Computed values

compound & symmetry & system & functional & remark & result & measured \\
\hline
Ti$_5$Sb$_8$ & #98 & - & DFT-r2SCAN & - & n(Ti 3d) per atom summed over filled states 3.1; occupied Ti 3d band centre relative to E$_F$ -1.87 eV; n(Sb 5s) per atom summed over filled states 1.7; occupied Sb 5s band centre relative to E$_F$ -9.76 eV; n(Sb 5p) per atom summed over filled states 3.5; occupied Sb 5p band centre relative to E$_F$ -3.46 eV & - \\
Zn$_5$MgSc$_2$ & #38 & - & DFT-r2SCAN & - & unscreened Drude plasma energy 4.68 eV; unscreened plasma energy (minimum over polarisation directions) 4.16 eV; energy of the lowest plasmon mode 13.23 eV; Q$_{LSP}$ (−ε′/ε″) at 633 nm 0.40; solar energy absorption of an opaque layer 37 %; visible light transmission (VLT) through a 10 nm film 30 % & - \\
Al2TeSe2 & I41md & N on Se's site & r²SCAN+rVV10 with HSE06 band edges & further charges may be stable & charge-state transition level (1−/0) referenced to the VBM 0.69 eV; charge-state transition level (1−/0) under the CBM 2.60 eV & - \\
CdHgTeSe & #160 & 300 K & r²SCAN+rVV10 & - & 3rd-order/2nd-order force ratio in percent for thermal displacements with classical statistics 26; 100 × τ$_{4ph}$⁻¹/τ$_{total}$⁻¹ for heat-carrying modes 44; off-diagonal contribution to lattice thermal conductivity in percent 8 & - \\
ZrU$_2$K$_3$O$_9$ & #156 & - & r²SCAN+U shifted to the HSE06 gap & - & E$_{onset}$ (direct absorption, α = 1/μm) 4.42 eV; computed absorption threshold measured from the band-gap energy 1.58 eV; E$_{onset}$ (direct absorption, α = 10/μm) 4.48 eV; direct contribution to the absorption coefficient at 589 nm 0.00 per μm; ideal solar cell efficiency η (thickness L = 0.5 μm, direct absorption) 0.2 % & - \\
Ca2Cu2O5 & Pna21 & - & DFT-r2SCAN & - & mean atomic volume 12.8 Å³ per atom & - \\
thallium strontium copper chloride TlSrCuCl4 & P2_1/m & - & r²SCAN+rVV10 & - & n(Tl 6s) per atom summed over filled states 2.0; Tl 6s-band center vs. VBM (occupied states) -4.60 eV; n(Tl 6p) per atom summed over filled states 0.7; n(Cu 3d) per atom summed over filled states 9.8; Cu 3d-band center vs. VBM (occupied states) -0.68 eV; n(Cl 3p) per atom summed over filled states 5.6 & - \\
Zn$_7$NiCa$_2$ & #115 & - & DFT-r2SCAN & - & formation energy per atom -0.22 eV per atom & - \\
Co$_3$GdB$_2$ & #191 & - & DFT-r2SCAN & - & log-log slope of magnetic moment versus volume 0.75; K 202 GPa & - \\
PuSc$_2$YO$_8$ & #65 & - & DFT-r2SCAN & - & electron effective mass along the c axis 7.3 m₀; conduction-band effective mass along a 28 m₀; electron mass parallel to the b-axis 32 m₀ & - \\
ZnCr(BO3)2 & R-3 & - & r²SCAN+U & - & largest atomic magnetic moment 1.82 μ_B; magnetisation μ$_{0M}$ 0.26 T; energy of the lowest non-ferromagnetic order relative to the ferromagnetic state 10 meV per magnetic atom & - \\
tetragonal Ba$_2$OTe(001) on a cubic KI(100) substrate & - & - & r²SCAN+rVV10 with HSE06 band edges & - & VBO (Ba$_2$OTe relative to KI) 1.45 eV; CBO (Ba$_2$OTe relative to KI) -0.847 eV & - \\
Sn$_4$PdRh$_3$Ba$_2$ & #115 & - & DFT-r2SCAN & - & orbital-resolved DOS at E$_F$ for Ba 5d (eV⁻¹ per Ba atom) 0.59; orbital-resolved DOS at E$_F$ for Rh 4d (eV⁻¹ per Rh atom) 0.79; orbital-resolved DOS at E$_F$ for Pd 4d (eV⁻¹ per Pd atom) 0.33; orbital-resolved DOS at E$_F$ for Sn 5s (eV⁻¹ per Sn atom) 0.063; orbital-resolved DOS at E$_F$ for Sn 5p (eV⁻¹ per Sn atom) 0.62 & - \\
MnO & #166 & -3.6% (0001) biaxial strain & DFT-HSE06 & - & computed VBM–CBM gap 3.29 eV & unstrained MnO (Fm-3m): band gap 3.6 eV (298 K) \\
IrCaPN & #129 & - & DFT-r2SCAN & - & imaginary part of the interband dielectric function at 3 eV 3.1; imaginary part of the interband dielectric function at 5 eV 8.0 & - \\
B2MgO6Zr & R-3 & - & DD-r²SCANH with spin-orbit coupling & - & computed VBM–CBM gap 7.70 eV & - \\
Hf$_3$Ca$_2$O$_8$ & #12 & - & DFT-r2SCAN & - & formation energy per atom -3.63 eV per atom & - \\
Al$_2$Zn$_3$SeS$_5$ & #146 & (11$\bar{2}$0) slab & r²SCAN+rVV10 & - & specific surface energy 0.72 J/m2 & - \\
Sr6AlMo3O14 & C2 & - & r²SCAN+U and HSE06 & signs depend on the cell's orientation & piezoelectric charge constant (d$_{14}$) 1.9 pC/N; piezoelectric charge constant (d$_{16}$) 0.5 pC/N; piezoelectric charge constant (d$_{21}$) -0.1 pC/N; piezoelectric charge constant (d$_{22}$) -0.7 pC/N; piezoelectric charge constant (d$_{23}$) 0.0 pC/N; piezoelectric charge constant (d$_{25}$) 0.4 pC/N & - \\
Al$_3$Zn$_5$La$_2$ & #72 & - & DFT-r2SCAN & - & shear modulus G 50.1 GPa; elastic modulus 124 GPa; Poisson's ratio ν 0.23; mass per unit volume 5.75 g/cm³; K 77.6 GPa; elastic anisotropy (universal index) 0.31 & - \\
HgPbK$_2$Br$_6$ & #146 & - & r²SCAN+rVV10 shifted to the HSE06 gap & - & n$_∞$ 2.04; high-frequency relative permittivity 4.18; refractive index at 589 nm 2.22; optical anisotropy Δn in the long-wavelength limit 0.023; birefringence (λ = 589 nm) 0.028; E$_{onset}$ (direct absorption, α = 1/μm) 2.82 eV & - \\
P-43m Cu3VS4(110) on F-43m CdSe(110) & - & - & r²SCAN+rVV10 & - & minimum distance across the interface d$_{min}$ 2.28 Å & - \\
Pb$_x$Zn$_{1-x}$S (x = 0.745) & #225 & random alloy & r²SCAN+rVV10 & The cell didn't keep the structure that is given, since its atoms moved up to 0.9 Å from their sites, so its values are those of a distorted form & avg. interatomic distance for bonded Pb–S pairs 3.00 Å; avg. interatomic distance for bonded Zn–S pairs 2.80 Å & - \\
Sn$_3$CoHf$_5$ & #193 & - & r²SCAN with spin–orbit coupling & - & magnetic anisotropy ΔE -0.57 meV per magnetic atom & - \\